| crystal | space group | theory | result |
|---|---|---|---|
| Cu2Ta3 | P-3m1 | MACE-MPA-0 (machine-learned potential) | unit cell volume 82.72 Å³; number of formula units Z 1; volume per atom 16.54 Å³ |
| BaAgZnO3 | Amm2 | DFT-r2SCAN | cell volume 356.2 Å³; number of atoms in the cell 24 |